{"formula": "BaAl3", "sg": "#51", "xc": "r²SCAN", "distance to the convex hull [meV/atom]": 50, "cohesive energy of the solid [eV atom⁻¹]": 3.44, "DOS(E_F) [per eV per atom]": 0.29, "unrenormalized Sommerfeld coefficient γ_0 [mJ/(mol K²)]": 2.80, "ρ_calc [g/cm³]": 3.54}
{"formula": "amorphous Si47Hf32Y21 oxide", "xc": "r2SCAN+rVV10", "remark": "a learned potential made the glass", "S_vib(300 K) [k_B per atom]": 2.13, "zero-point energy (ZPE) [meV/atom]": 83.8}
{"formula": "Sc6CuIn3", "sg": "#11", "xc": "r²SCAN", "distance to the convex hull [meV/atom]": 81, "cohesive energy of the solid [eV atom⁻¹]": 3.91, "DOS(E_F) [per eV per atom]": 0.63, "unrenormalized Sommerfeld coefficient γ_0 [mJ/(mol K²)]": 14.9, "ρ_calc [g/cm³]": 5.17}
{"formula": "IrCu", "sg": "P4/nmm", "xc": "PET-OMAD-S (machine-learned potential)", "wavenumber of the lowest-lying optical phonon at the Brillouin zone centre (negative if imaginary) [cm-1]": 118.7, "mean coefficient of linear thermal expansion at T = 300 K [10⁻⁶/K]": 7.911, "Gruneisen gamma at 300 K": 1.828, "isobaric heat capacity at 300 K [J/(mol K)]": 47.94, "absolute entropy at 298.15 K [J/(mol K)]": 65.82}
{"formula": "Zr2CoPd", "sg": "#38", "xc": "r²SCAN", "distance to the convex hull [meV/atom]": 65, "cohesive energy of the solid [eV atom⁻¹]": 5.49, "DOS(E_F) [per eV per atom]": 0.70, "unrenormalized Sommerfeld coefficient γ_0 [mJ/(mol K²)]": 6.56, "ρ_calc [g/cm³]": 8.13}
{"formula": "Mg3Rh2PdIn3", "sg": "P-62m", "xc": "r²SCAN", "distance to the convex hull [meV/atom]": 65, "cohesive energy of the solid [eV atom⁻¹]": 3.49, "DOS(E_F) [per eV per atom]": 0.40, "unrenormalized Sommerfeld coefficient γ_0 [mJ/(mol K²)]": 8.46, "ρ_calc [g/cm³]": 7.62}
{"formula": "ZrGa", "sg": "#141", "xc": "r²SCAN", "heat capacity C_v at 50 K [J/(mol K)]": 12.0, "heat capacity C_v at 100 K [J/(mol K)]": 31.4, "heat capacity C_v at 200 K [J/(mol K)]": 44.0, "heat capacity C_v at 298 K [J/(mol K)]": 47.0, "heat capacity C_v at 600 K [J/(mol K)]": 49.2, "heat capacity C_v at 1000 K [J/(mol K)]": 49.6}
{"formula": "V5Mn4Ga", "sg": "#123", "xc": "r²SCAN", "distance to the convex hull [meV/atom]": 48, "cohesive energy of the solid [eV atom⁻¹]": 4.12, "DOS(E_F) [per eV per atom]": 0.73, "unrenormalized Sommerfeld coefficient γ_0 [mJ/(mol K²)]": 17.1, "ρ_calc [g/cm³]": 6.62}
{"formula": "AgCu2(O2)(SO4)2", "sg": "P-1", "xc": "r2SCAN+U, harmonic, at constant volume", "harmonic lattice specific heat at T = 298 K at the r²SCAN+U level [J/(mol K)]": 256}
{"formula": "MgPtPdSi", "sg": "#47", "case": "using the MgPtPdGe cell parameters", "xc": "PBEsol+DMFT", "electronic specific heat coefficient [mJ/(mol K²)]": 3.860}
{"formula": "CaMgIn", "sg": "#194", "xc": "r²SCAN", "distance to the convex hull [meV/atom]": 17, "cohesive energy of the solid [eV atom⁻¹]": 2.47, "DOS(E_F) [per eV per atom]": 0.41, "unrenormalized Sommerfeld coefficient γ_0 [mJ/(mol K²)]": 2.88, "ρ_calc [g/cm³]": 3.69}
{"formula": "B2 ScAl", "sg": "#221", "xc": "r2SCAN, harmonic", "upper-to-lower edge frequency ratio of the lowest phonon band gap (r2SCAN, 1 if no gap)": 1.03, "r2SCAN ZPE [meV/atom]": 41.2, "vibrational entropy S_vib at 298 K (r2SCAN) [J/(mol K)]": 53.6}
{"formula": "CoPt4Ni", "sg": "P4/mmm", "case": "+1.5% uniaxial strain along [100]", "xc": "PBEsol+DMFT", "electronic specific heat coefficient [mJ/(mol K²)]": 70.62}
{"formula": "Mn5GaSe8", "sg": "#216", "xc": "r²SCAN", "heat capacity C_v at 50 K [J/(mol K)]": 123, "heat capacity C_v at 100 K [J/(mol K)]": 244, "heat capacity C_v at 200 K [J/(mol K)]": 315, "heat capacity C_v at 298 K [J/(mol K)]": 333, "heat capacity C_v at 600 K [J/(mol K)]": 346, "heat capacity C_v at 1000 K [J/(mol K)]": 347}
{"formula": "Ti3P-type Ta3Ge", "xc": "r²SCAN", "entropy of lattice vibrations at 50 K [J/(mol K)]": 14.0, "entropy of lattice vibrations at 100 K [J/(mol K)]": 48.0, "entropy of lattice vibrations at 200 K [J/(mol K)]": 102.8, "entropy of lattice vibrations at 298 K [J/(mol K)]": 139.2, "entropy of lattice vibrations at 600 K [J/(mol K)]": 207.2, "entropy of lattice vibrations at 1000 K [J/(mol K)]": 257.6}
{"formula": "ZrInSn2", "sg": "#123", "xc": "r²SCAN", "distance to the convex hull [meV/atom]": 103, "cohesive energy of the solid [eV atom⁻¹]": 3.89, "DOS(E_F) [per eV per atom]": 0.52, "unrenormalized Sommerfeld coefficient γ_0 [mJ/(mol K²)]": 4.96, "ρ_calc [g/cm³]": 7.76, "DFT+SOC formation energy [eV atom⁻¹]": -0.234}
{"formula": "TiCoAs", "sg": "Pnma", "xc": "PBEsol+DMFT", "electronic specific heat coefficient [mJ/(mol K²)]": 1.464}
{"formula": "Ca2ZnBiAs", "sg": "#11", "xc": "r2SCAN+rVV10", "heat capacity C_v at 50 K [J/(mol K)]": 52.5, "heat capacity C_v at 100 K [J/(mol K)]": 91.0, "heat capacity C_v at 200 K [J/(mol K)]": 114.0, "heat capacity C_v at 298 K [J/(mol K)]": 119.5, "heat capacity C_v at 600 K [J/(mol K)]": 123.5, "heat capacity C_v at 1000 K [J/(mol K)]": 124.0}
{"formula": "ZrNbSi", "sg": "#139", "xc": "r2SCAN, harmonic", "upper-to-lower edge frequency ratio of the lowest phonon band gap (r2SCAN, 1 if no gap)": 1.06, "r2SCAN ZPE [meV/atom]": 42.3, "vibrational entropy S_vib at 298 K (r2SCAN) [J/(mol K)]": 77.7}
{"formula": "amorphous Hf86Ti14 oxide", "xc": "r2SCAN+rVV10", "remark": "a learned potential made the glass", "S_vib(300 K) [k_B per atom]": 2.38, "zero-point energy (ZPE) [meV/atom]": 68.7}
{"formula": "La2MgZn4Ga3", "sg": "P-4m2", "xc": "r²SCAN", "distance to the convex hull [meV/atom]": 8, "cohesive energy of the solid [eV atom⁻¹]": 2.92, "DOS(E_F) [per eV per atom]": 0.33, "unrenormalized Sommerfeld coefficient γ_0 [mJ/(mol K²)]": 7.8, "ρ_calc [g/cm³]": 6.37}
{"formula": "CV2", "sg": "#164", "case": "uniaxially strained by +2% along [0001]", "xc": "PBEsol+DMFT", "electronic specific heat coefficient [mJ/(mol K²)]": 2.952, "experiment": "unstrained VC0.5 (alloy, orthorhombic, Pbcn): Sommerfeld coefficient 2.27 mJ/(mol K²)"}
{"formula": "Sc2Mn4Si5", "sg": "#72", "xc": "r²SCAN", "distance to the convex hull [meV/atom]": 0.0, "cohesive energy of the solid [eV atom⁻¹]": 4.58, "DOS(E_F) [per eV per atom]": 0.34, "unrenormalized Sommerfeld coefficient γ_0 [mJ/(mol K²)]": 8.7, "ρ_calc [g/cm³]": 4.89}
{"formula": "Mg2FePtO6", "sg": "#146", "xc": "r2SCAN+U", "distance to the convex hull [meV/atom]": 59, "DOS(E_F) [per eV per atom]": 0.36, "unrenormalized Sommerfeld coefficient γ_0 [mJ/(mol K²)]": 8.6, "ρ_calc [g/cm³]": 6.28, "DFT+SOC formation energy [eV atom⁻¹]": -1.847}
{"formula": "Sr2Zn3In6", "sg": "P-62m", "xc": "r²SCAN", "distance to the convex hull [meV/atom]": 37, "cohesive energy of the solid [eV atom⁻¹]": 2.39, "DOS(E_F) [per eV per atom]": 0.29, "unrenormalized Sommerfeld coefficient γ_0 [mJ/(mol K²)]": 7.4, "ρ_calc [g/cm³]": 6.32}
{"formula": "Ag3VSe4", "sg": "#215", "case": "element: Ag", "xc": "r2SCAN+rVV10, harmonic, at constant volume", "harmonic heat capacity C_V at 298 K (r2SCAN) [J/(mol K)]": 188.8}
{"formula": "CuAl5", "sg": "#12", "xc": "PET-OMAD-S (machine-learned potential)", "wavenumber of the lowest-lying optical phonon at the Brillouin zone centre (negative if imaginary) [cm-1]": 100.6, "mean coefficient of linear thermal expansion at T = 300 K [10⁻⁶/K]": 27.07, "Gruneisen gamma at 300 K": 3.030, "isobaric heat capacity at 300 K [J/(mol K)]": 147.66, "absolute entropy at 298.15 K [J/(mol K)]": 181.08}
{"formula": "(110) Pd2Ni surface", "sg": "#71", "case": "10.8 Å thick film", "xc": "PBEsol+DMFT", "electronic specific heat coefficient [mJ/(mol K²)]": 28.416}
{"formula": "TiBi2", "sg": "#70", "xc": "r²SCAN", "distance to the convex hull [meV/atom]": 2, "cohesive energy of the solid [eV atom⁻¹]": 3.24, "DOS(E_F) [per eV per atom]": 0.40, "unrenormalized Sommerfeld coefficient γ_0 [mJ/(mol K²)]": 2.82, "ρ_calc [g/cm³]": 10.61, "DFT+SOC formation energy [eV atom⁻¹]": -0.111}
{"formula": "Co2AsTe2", "case": "sheet, two layers, parallel, Te over Te", "xc": "PBEsol+DMFT", "electronic specific heat coefficient [mJ/(mol K²)]": 7.950}
{"formula": "Zr5Sn3B", "sg": "#193", "xc": "r²SCAN", "V(300 K) [Å^3/atom]": 20.68, "density ρ at T = 300 K [g/cm³]": 7.34, "static bulk modulus B_0 [GPa]": 116, "bulk modulus (0 K) [GPa]": 114, "bulk modulus (300 K) [GPa]": 112, "C_p(300 K) [J/(mol K)]": 213.3}
{"formula": "BaLaCuO4", "sg": "I4mm", "xc": "r²SCAN", "heat capacity C_v at 50 K [J/(mol K)]": 30.1, "heat capacity C_v at 100 K [J/(mol K)]": 74.9, "heat capacity C_v at 200 K [J/(mol K)]": 128.1, "heat capacity C_v at 298 K [J/(mol K)]": 149.1, "heat capacity C_v at 600 K [J/(mol K)]": 167.3, "heat capacity C_v at 1000 K [J/(mol K)]": 172.2}